r²SCAN+rVV10 gives triclinic C$_{13}$H$_{11}$N$_3$OS (space group P-1) a ΔH$_f$ of -0.03 eV per atom.

r²SCAN predicts that monoclinic Na$_3$LiPt$_2$O$_6$ (space group C2/m) has a ΔH$_f$ of -1.40 eV per atom.